compound, symmetry, case, method, result
PtSiSb, "Pbca, #61", calculated at 300 K, DFT-r2SCAN, phononic part of the thermal conductivity for heat flow along the crystallographic a axis 20 W/(m·K); LTC along the b-axis 15 W/(m·K); κ_ph ∥ c 12 W/(m·K)
Li2AcUF8, I-4, -, r2SCAN+U, Bader partial charge averaged over Li sites 0.92 e; Bader partial charge averaged over Ac sites 2.49 e; Bader partial charge averaged over U sites 2.40 e; Bader partial charge averaged over F sites -0.84 e
sodium lithium titanium fluoride (Na2LiTiF6), "P21/c, #14", -, r2SCAN+U, nearest-neighbour bond length d(Ti–F) 1.94 Å; nearest-neighbour bond length d(Li–F) 2.00 Å; nearest-neighbour bond length d(Na–F) 2.27 Å
Fe-Pd-Pt compound Fe2Pd5Pt4, "P2/m, #10", -, DFT-r2SCAN, Bader partial charge averaged over Fe sites 0.83 e; Bader partial charge averaged over Pd sites 0.01 e; Bader partial charge averaged over Pt sites -0.43 e
Cs2KRhC6N6, "P21/c, #14", -, DFT-r2SCAN, modulus of elasticity in shear 5.2 GPa; Young's modulus E 14.1 GPa; Poisson ratio (ν) 0.35; mass per unit volume 2.62 g/cm³; bulk modulus of elasticity 15.7 GPa; universal anisotropy index (5G_V/G_R + K_V/K_R − 6) 0.84
hafnium gallium antimonide (Hf5Ga2Sb), "I4/mcm, #140", -, DFT-r2SCAN, reflectance at a wavelength of 450 nm 41 %; reflectance at a wavelength of 550 nm 45 %; reflectance at a wavelength of 633 nm 47 %; reflectance at a wavelength of 650 nm 47 %
Na3Y(BO3)2, P21/c, -, DFT-r2SCAN, ratio of bulk modulus to shear modulus 2.36; longitudinal sound velocity v_L 5.56 km/s; S-wave velocity V_S 2.89 km/s; average acoustic velocity 3.24 km/s; Debye temperature θ_D 420 K; lower limit of lattice thermal conductivity 1.2 W/(m·K)
RbAgS4, P212121, -, r2SCAN+rVV10, mean atomic volume 25.1 Å³ per atom
yttrium platinum silicide (YPt3Si), "I4mm, #107", -, DFT-r2SCAN, Drude plasma energy ħΩ_p 3.94 eV; root-mean-square Fermi velocity 4.88 ×10⁵ m/s; interconnect figure of merit ρλ 17.0 ×10⁻¹⁶ Ω m²; min. plasma freq. 3.91 eV; maximum plasma energy ħω_p 4.01 eV; resistivity–mean free path product along the best axis 16.5 ×10⁻¹⁶ Ω m²
Ta-Mn-Al compound Ta2MnAl3, "P63/mmc, #194", -, DFT-r2SCAN, absolute value of the spin moment μ_S at the Mn site (SOC included) 2.96 Bohr magnetons
Zn3La3Ge2SbO14, "P3, #143", -, DFT-r2SCAN, mass per unit volume 5.83 g/cm³; ΔE vs. competing phases 0 meV atom⁻¹; E_coh per atom 5.30 eV/atom
manganese chromium oxide (Mn3Cr3O8), "C2/m, #12", -, r2SCAN+U, "m_h at 2° to the (100) plane normal 6.1 m_e; m_h at 2° to [001] 9.0 m_e; b-axis hole mass m_h,b 20 m_e"